DFT results

crystal & space group & case & method & remark & result \\
\hline
YbGa5 & I4/mmm & electrons & r²SCAN + SOC & The undoped crystal's own electrons and holes change the coefficient by 10 μV/K or more up to 10²¹ per cm³ at 300 K, up to 10²¹ at 600 K and up to 10²¹ at 900 K, and the second set's often at heavier doping and lower temperature too. Those values hang on the overlap, and on giving electrons and holes the same relaxation time. r2SCAN can close a real gap & Seebeck coefficient at 900 K and a carrier concentration of 1e+18 cm⁻³ -30 μV K⁻¹; Seebeck coefficient at 900 K and a carrier concentration of 1e+19 cm⁻³ -30 μV K⁻¹; Seebeck coefficient at 900 K and a carrier concentration of 1e+20 cm⁻³ -29 μV K⁻¹; Seebeck coefficient at 900 K and a carrier concentration of 1e+21 cm⁻³ -22 μV K⁻¹ \\
Hf6AuAl2 & P-62m & - & DFT (r2SCAN) & - & avg. Im ε$_{inter}$ for λ from 800 to 2500 nm 22 \\
CuIO$_6$Sr & No. 149 & - & DFT (PBEsol) & - & elastic constant C$_{44}$ 40.94 GPa; largest atomic spin magnetic moment 0.916 μB; Poisson's ratio (Hill) 0.297; polycrystalline P-wave velocity 5.471 km s⁻¹; polycrystalline shear wave velocity 2.938 km s⁻¹; θ$_D$ from elastic constants 409.3 K \\
Tl2TeO3 & P21/c & Cr on Te's site & r²SCAN+rVV10 with HSE06 band edges & - & (-1/-2) thermodynamic transition level above the valence band edge 2.50 eV; (-1/-2) thermodynamic transition level below the conduction band edge 0.60 eV \\
Cs3SrPtBi & Pmn21 & (001) surface & DFT (r2SCAN) & may be polar & surface energy 0.32 J/m2 \\
Pt$_2$S$_6$Sn & No. 12 & - & GW (G₀W₀@r²SCAN) & - & theoretical bandgap energy 2.01 eV \\
As$_4$Nd$_2$O$_9$ & No. 2 & - & DFT (r2SCAN) & - & elastic tensor component C$_{45}$ 0.2 GPa; elastic tensor component C$_{46}$ 4.0 GPa; elastic tensor component C$_{56}$ -3.6 GPa \\
P4/nmm LaSF(001) on Pa-3 RuS2(100) & - & - & r²SCAN+rVV10 & - & W$_{sep}$ 1.58 J/m2; minimum distance across the interface d$_{min}$ 2.56 angstrom; dipole potential step across the interface -0.42 eV \\
AuCrS4 & P2/m & at 300 K & DFT (r2SCAN) & - & median group velocity of heat-carrying phonons along the direction of lowest thermal conductivity 1.5 km s⁻¹; τ$_{median}$ of heat carriers along the axis of smallest κ 29 ps \\
Ag$_3$PTe$_4$ & No. 31 & - & HSE06 + SOC & - & thermoelectric power of the undoped crystal parallel to the c axis at room temperature -547 μV K⁻¹; thermoelectric power of the undoped crystal parallel to the c axis at 600 K -196 μV K⁻¹; thermoelectric power of the undoped crystal parallel to the c axis at 900 K -97 μV K⁻¹ \\
wesselsite (CuO$_{10}$Si$_4$Sr) & - & - & r²SCAN+U & - & E$_{hull}$ 0.0 meV/atom; ρ$_{calc}$ 3.29 g cm⁻³ \\
ordered CaS$_{0.5}$Te$_{0.5}$ & No. 123 & - & PET-OMAD-S+D3(BJ) (machine-learned potential) & - & lowest zone-center optical phonon frequency (negative if imaginary) 70.06 cm⁻¹ \\